compound, space group, system, theory, remark, result, observed
Sr₂Zn₃Ge, #25, -, r²SCAN, -, wavelength of the reflectance dip 430 nm; dip reflectivity R_dip 28 %, -
C₅Sb₄, #161, -, r2SCAN+D3(BJ), -, lowest optical phonon frequency at Γ (imaginary shown as negative) -353.9 cm-1, -
NdPt3, Pm-3m, -, r²SCAN, 4f levels left out, theoretical bandgap 0.0 eV, -
Pnma SrNbO₃(100)/F-43m GaAs(110) interface, -, -, r2SCAN+rVV10 with HSE06 band edges, this method failed a lab check: a barrier's change between two metals on one substrate, Schottky barrier Φn 0.152 eV; Schottky barrier Φp 1.15 eV, -
Pm-3n Nb₃Pt(110) on a Fm-3m PbS(110) substrate, -, -, r2SCAN+rVV10, -, shortest interatomic distance across the interface 2.44 Å, -
Tl₃NbSe₄, #217, -, r²SCAN, signs depend on the cell's orientation, SHG coefficient d14 18.3 pm/V, -
LiGeTaO5, C2/c, "(001) surface, ending in half a plane of LiGeO over O", r²SCAN, -, "shift of the outer Li atoms toward the vacuum, relative to the slab midplane -0.33 Å; shift of the outer O atoms toward the vacuum, relative to the slab midplane -0.23 Å; shift of the outer Ge atoms toward the vacuum, relative to the slab midplane -0.86 Å", -
CaZrPd₂, #123, -, GGA-PBEsol, -, electronic density of states near the Fermi level (within about 0.2 eV) 0.639 states/eV per atom; G_Hill 32.77 GPa; polycrystalline Young's modulus (Hill) 87.14 GPa; elastic modulus C11 130.4 GPa; elastic modulus C12 80.45 GPa; elastic modulus C13 54.61 GPa, -
Cs2Ge3Cl8, C2/m, -, r2SCAN+rVV10, -, electron effective mass along [010] 0.60 m0; electron effective mass along [001] 2.7 m0, -
MnSn₂ (manganese distannide), #140, -, r²SCAN, -, highest magnetic moment on any atom 3.58 μB; magnetic polarization J 0.00 T; unsigned degree of spin polarisation at EF 0.00 %; energy of the lowest non-ferromagnetic order relative to the ferromagnetic state -78 meV per magnetic atom, ordered moment = 2.33 μB (for Mn)
NbPd₂Cu, #123, -, GGA-PBEsol, -, net magnetization 0.2 μB/atom, -
Zr3Fe2Co, Cmmm, -, r2SCAN with spin–orbit coupling, -, orbital magnetic moment of cobalt with spins along c 0.051 μB; orbital moment per Co atom (M ∥ a) 0.050 μB, -
BiScSe₃, #160, electron carriers, HSE06 with spin–orbit coupling, -, absolute Seebeck coefficient S(T = 300 K) at doping level N = 1e+18 cm⁻³ -378 uV/K; absolute Seebeck coefficient S(T = 300 K) at doping level N = 1e+19 cm⁻³ -186 uV/K; absolute Seebeck coefficient S(T = 300 K) at doping level N = 1e+20 cm⁻³ -68 uV/K, -
Hf₂Ge, #140, -0.5% uniaxial strain along [110], r²SCAN, -, electronic density of states near the Fermi level (within about 0.2 eV) 0.330 states/eV per atom; energy relative to the unstrained structure 0.343 meV atom⁻¹; stress along the uniaxial loading direction (positive for tension) -1.134 GPa, -
SrFe2(PO4)2, P21/c, -, r2SCAN+U, -, average QTAIM atomic volume of Sr 17.0 Å³; average QTAIM atomic volume of Fe 10.3 Å³; average QTAIM atomic volume of P 2.8 Å³; average QTAIM atomic volume of O 14.6 Å³, -
a-Zn₀.₃In₀.₂₆Sn₀.₂₃Ga₀.₂₁O₁.₄₆₅, -, -, r2SCAN with HSE06's shift, a learned potential made the glass, index of refraction (n) for 633 nm light 2.052, -